crystal; space group; theory; result; expt.
Zn3BeS4; No. 25; r²SCAN; "m*_DOS,e 0.26 m_0; electron effective mass in the lightest direction 0.24 m_0; electron effective mass in the heaviest direction 0.32 m_0; splitting between the lowest and next conduction bands at the conduction band minimum 0.33 eV; valence-band DOS effective mass 1.15 m_0; mh* along the lightest direction 0.32 m_0"; -
GaGe3As; No. 166; r2SCAN+D4; "m*_DOS,e 0.36 m_0; minimum energy separation to the next conduction band for states near the CBM 0.09 eV; electron effective mass in the lightest direction 0.09 m_0; electron effective mass in the heaviest direction 1.82 m_0; splitting between the lowest and next conduction bands at the conduction band minimum 0.25 eV; valence-band DOS effective mass 0.88 m_0"; -
BaBiBS4; No. 12; r²SCAN; "m*_DOS,e 4.79 m_0; electron effective mass in the lightest direction 0.21 m_0; electron effective mass in the heaviest direction 35.77 m_0; splitting between the lowest and next conduction bands at the conduction band minimum 0.14 eV; valence-band DOS effective mass 1.46 m_0; mh* along the lightest direction 0.56 m_0"; -
RaCd2As2; No. 139; r2SCAN+rVV10; "m*_DOS,e 0.38 m_0; electron effective mass in the lightest direction 0.21 m_0; electron effective mass in the heaviest direction 1.03 m_0; splitting between the lowest and next conduction bands at the conduction band minimum 0.61 eV; valence-band DOS effective mass 0.44 m_0; mh* along the lightest direction 0.07 m_0"; -
CaSnP2; No. 122; r²SCAN; "m*_DOS,e 2.46 m_0; electron effective mass in the lightest direction 0.77 m_0; electron effective mass in the heaviest direction 0.94 m_0; splitting between the lowest and next conduction bands at the conduction band minimum 0.31 eV; valence-band DOS effective mass 0.73 m_0; mh* along the lightest direction 0.29 m_0"; -
Ge2Te3I4; No. 164; r2SCAN+D4; "m*_DOS,e 0.42 m_0; minimum energy separation to the next conduction band for states near the CBM 0.29 eV; electron effective mass in the lightest direction 0.16 m_0; splitting between the lowest and next conduction bands at the conduction band minimum 0.42 eV; valence-band DOS effective mass 4.39 m_0; minimum splitting between the top two valence bands near the VBM 0.39 eV"; -
thortveitite-type Mg2As2O7; -; r²SCAN; "m*_DOS,e 0.42 m_0; electron effective mass in the lightest direction 0.38 m_0; electron effective mass in the heaviest direction 0.47 m_0; splitting between the lowest and next conduction bands at the conduction band minimum 3.58 eV; valence-band DOS effective mass 3.21 m_0; mh* along the lightest direction 1.19 m_0"; -
SeS2; No. 166; r²SCAN; "m*_DOS,e 0.19 m_0; electron effective mass in the lightest direction 0.13 m_0; electron effective mass in the heaviest direction 0.49 m_0; splitting between the lowest and next conduction bands at the conduction band minimum 0.75 eV; valence-band DOS effective mass 6.94 m_0; mh* along the lightest direction 0.51 m_0"; -
NbS3-I; No. 2; r2SCAN+D4; "m*_DOS,e 1.26 m_0; minimum energy separation to the next conduction band for states near the CBM 0.02 eV; electron effective mass in the lightest direction 0.32 m_0; electron effective mass in the heaviest direction 4.31 m_0; splitting between the lowest and next conduction bands at the conduction band minimum 0.20 eV; valence-band DOS effective mass 5.75 m_0"; -
SrPdCl6; No. 166; r2SCAN+rVV10; "m*_DOS,e 2.84 m_0; electron effective mass in the lightest direction 0.32 m_0; electron effective mass in the heaviest direction 0.48 m_0; splitting between the lowest and next conduction bands at the conduction band minimum 0.00 eV; valence-band DOS effective mass 1.79 m_0; mh* along the lightest direction 1.37 m_0"; -
Cr2O3; No. 167; r2SCAN+U; "m*_DOS,e 9.23 m_0; minimum energy separation to the next conduction band for states near the CBM 0.11 eV; electron effective mass in the lightest direction 2.76 m_0; electron effective mass in the heaviest direction 3.08 m_0; splitting between the lowest and next conduction bands at the conduction band minimum 0.48 eV; valence-band DOS effective mass 18.13 m_0"; -
Pb2HfO4; P21/c; r²SCAN; "m*_DOS,e 1.33 m_0; electron effective mass in the lightest direction 0.39 m_0; electron effective mass in the heaviest direction 2.76 m_0; splitting between the lowest and next conduction bands at the conduction band minimum 0.55 eV; valence-band DOS effective mass 2.62 m_0; mh* along the lightest direction 0.87 m_0"; -
rock-salt CdS; Fm-3m; r²SCAN; "m*_DOS,e 0.51 m_0; electron effective mass in the lightest direction 0.24 m_0; electron effective mass in the heaviest direction 0.24 m_0; splitting between the lowest and next conduction bands at the conduction band minimum 5.00 eV; valence-band DOS effective mass 10.35 m_0; mh* along the lightest direction 0.52 m_0"; CdS (P63mc): electron mass = 0.2 m_e (0 K), hole mass = 0.8 m_e (300 K)
Hg4B6O13; No. 217; r²SCAN; "m*_DOS,e 0.52 m_0; electron effective mass in the lightest direction 0.55 m_0; electron effective mass in the heaviest direction 0.55 m_0; splitting between the lowest and next conduction bands at the conduction band minimum 3.22 eV; valence-band DOS effective mass 28.68 m_0; mh* along the lightest direction 13.34 m_0"; -
LiReO4; No. 113; r²SCAN; "m*_DOS,e 12.38 m_0; electron effective mass in the lightest direction 2.76 m_0; electron effective mass in the heaviest direction 36.95 m_0; splitting between the lowest and next conduction bands at the conduction band minimum 0.09 eV; valence-band DOS effective mass 2.40 m_0; mh* along the lightest direction 1.57 m_0"; -
K2PbO2; No. 2; r2SCAN+rVV10; "m*_DOS,e 0.93 m_0; electron effective mass in the lightest direction 0.51 m_0; electron effective mass in the heaviest direction 1.53 m_0; splitting between the lowest and next conduction bands at the conduction band minimum 0.87 eV; valence-band DOS effective mass 5.13 m_0; mh* along the lightest direction 2.13 m_0"; -
TlFeSe2; No. 12; r2SCAN+rVV10; "m*_DOS,e 4.11 m_0; electron effective mass in the lightest direction 1.99 m_0; electron effective mass in the heaviest direction 5.57 m_0; splitting between the lowest and next conduction bands at the conduction band minimum 0.09 eV; valence-band DOS effective mass 2.18 m_0; mh* along the lightest direction 0.86 m_0"; -
AgFeSe2; No. 26; r2SCAN+rVV10; "m*_DOS,e 6.25 m_0; electron effective mass in the lightest direction 1.41 m_0; electron effective mass in the heaviest direction 15.85 m_0; splitting between the lowest and next conduction bands at the conduction band minimum 0.00 eV; valence-band DOS effective mass 0.98 m_0; mh* along the lightest direction 0.59 m_0"; -
HfSeI2; No. 62; r2SCAN+rVV10; "m*_DOS,e 3.956 m_0; electron effective mass in the lightest direction 0.30 m_0; electron effective mass in the heaviest direction 44.135 m_0; splitting between the lowest and next conduction bands at the conduction band minimum 0.01 eV; valence-band DOS effective mass 1.402 m_0; mh* along the lightest direction 0.39 m_0"; -
3R-AgCrO2; -; r2SCAN+U+rVV10; "m*_DOS,e 1.10 m_0; minimum energy separation to the next conduction band for states near the CBM 0.63 eV; electron effective mass in the lightest direction 0.41 m_0; electron effective mass in the heaviest direction 1.95 m_0; splitting between the lowest and next conduction bands at the conduction band minimum 1.06 eV; valence-band DOS effective mass 2.65 m_0"; -
InGaS3; No. 160; r2SCAN+rVV10; "m*_DOS,e 0.21 m_0; electron effective mass in the lightest direction 0.18 m_0; electron effective mass in the heaviest direction 0.33 m_0; splitting between the lowest and next conduction bands at the conduction band minimum 2.18 eV; valence-band DOS effective mass 7.31 m_0; mh* along the lightest direction 1.15 m_0"; -
RhI2Cl; Cmc21; r2SCAN+rVV10; "m*_DOS,e 1.71 m_0; electron effective mass in the lightest direction 1.26 m_0; electron effective mass in the heaviest direction 3.10 m_0; splitting between the lowest and next conduction bands at the conduction band minimum 0.28 eV; valence-band DOS effective mass 3.45 m_0; mh* along the lightest direction 2.14 m_0"; -
Li10PbSi2O10; No. 12; r²SCAN; "m*_DOS,e 1.93 m_0; electron effective mass in the lightest direction 0.93 m_0; splitting between the lowest and next conduction bands at the conduction band minimum 0.92 eV; valence-band DOS effective mass 6.67 m_0; mh* along the lightest direction 2.68 m_0; energy separation to the next band at the valence band maximum 0.74 eV"; -
BiCl3; No. 63; r2SCAN+D4; "m*_DOS,e 0.69 m_0; minimum energy separation to the next conduction band for states near the CBM 0.92 eV; electron effective mass in the lightest direction 0.35 m_0; electron effective mass in the heaviest direction 1.93 m_0; splitting between the lowest and next conduction bands at the conduction band minimum 1.06 eV; valence-band DOS effective mass 9.22 m_0"; -